formula, space group, functional, result
GaIn5As6, Pm, LDA, unit-cell volume (12 atoms) 318.7 Å³; volume per atom 26.56 Å³
TaMnNi2, I4/mmm, BEEF-vdW, unit-cell volume 103.2 Å³; number of formula units Z 2
ordered Mg0.25Cd0.25Zn0.5Te, Cm, r2SCAN, unit-cell volume 503.5 Å³; number of atoms in the cell 16
LiAlO4H4, P21, r²SCAN+rVV10, unit-cell volume 137.4 Å³; number of formula units Z 2; volume per atom 6.870 Å³